Computed values

hybrid DFT (HSE06) run on Rb2LaOsO6 in Fm-3m, (110) surface, 9.0 Å film (remark: doubtful: it includes the strain energy of another functional's geometry) finished: surface energy = 0.6 J/m²
r²SCAN+rVV10 run on yttrium zinc telluride Y5Zn2Te2 in Cmce, No. 64 finished: magnetisation = 0.045 T, spin polarisation at Fermi level = 60 %
DFT (r2SCAN) run on Co2Pt intermetallic in I41/amd, No. 141 finished: magnetisation = 1.32 T, spin polarisation at Fermi level = -77 %
r²SCAN+rVV10 run on La4PTe3 in Cmmm, No. 65 finished: resistivity times mean free path along worst axis = 35.3 ×10⁻¹⁶ Ω m²
rMS-RPBEl run on Th3P4-type hafnium(IV) nitride, +1.5% biaxial strain parallel to (110) finished: energy relative to the unstrained cell = 5.501 meV/atom, mean in-plane stress, positive in tension = 5.464 GPa
r²SCAN+rVV10 run on Rb2LaNpSe4 in P2/m finished: distance to the next valence band of its spin = 0.28 eV
HSE06 with spin–orbit coupling run on Ti2TlC in P63/mmc finished: undoped conductivity over relaxation time (a, 300 K) = 440 ×10¹⁸ per Ω m s, undoped conductivity over relaxation time (a, 600 K) = 440 ×10¹⁸ per Ω m s, undoped conductivity over relaxation time (a, 900 K) = 440 ×10¹⁸ per Ω m s, undoped conductivity over relaxation time (c, 300 K) = 69 ×10¹⁸ per Ω m s, undoped conductivity over relaxation time (c, 600 K) = 69 ×10¹⁸ per Ω m s, undoped conductivity over relaxation time (c, 900 K) = 70 ×10¹⁸ per Ω m s
DFT (r2SCAN) run on ScGaAl intermetallic in P63/mmc, No. 194 finished: states at the Fermi level per eV per atom of its element (Sc 3d) = 0.66, states at the Fermi level per eV per atom of its element (Ga 4s) = 0.021, states at the Fermi level per eV per atom of its element (Ga 4p) = 0.14, states at the Fermi level per eV per atom of its element (Al 3p) = 0.20
hybrid DFT (HSE06) run on Mg2Zn3S3Te2 in R3m, +2% uniaxial strain along [1-100], other dimensions held (remark: without LO-TO splitting) finished: highest zone-center phonon = 360 cm⁻¹
DFT (r2SCAN) run on rhombohedral aluminum carbide in R-3m, No. 166 finished: mean linear thermal expansion at 300 K = 5.8 ppm/K, mean linear thermal expansion from 300 to 1000 K = 7.7 ppm/K, fully quasi harmonic thermal expansion at 300 K = 5.9 ppm/K, mean Gruneisen parameter at 300 K = 1.22, thermal pressure at 300 K = 2.9 MPa/K, zero point swelling = 0.92 % of volume
DFT (r2SCAN) run on SrCuAg intermetallic in P-6m2, No. 187 (remark: metallic, and in good metals electrons carry most of the heat) finished: electronic thermal conductivity by Wiedemann Franz at 300 K = 86 W/(m K), bulk over shear modulus = 2.35, longitudinal sound speed = 3.53 km/s, transverse sound speed = 1.84 km/s, mean sound speed = 2.06 km/s, Debye temperature = 211 K, minimum lattice thermal conductivity = 0.48 W/(m K)
r²SCAN with HSE06 band edges run on K2NiF4-type calcium orthogermanate in I4/mmm, No. 139, O vacancy, 4e Wyckoff site, (x, y, z) = (0, 0, 0.16) (remark: further charges may be stable) finished: zero phonon line (hole capture at charge 0) = 2.82 eV, relaxation energy (hole capture at charge 0) = 2.24 eV, mean phonon energy (hole capture at charge 0) = 32 meV, lower bound on the Huang Rhys factor (hole capture at charge 0) = 70.8, classical barrier to nonradiative capture (hole capture at charge 0) = 0.04 eV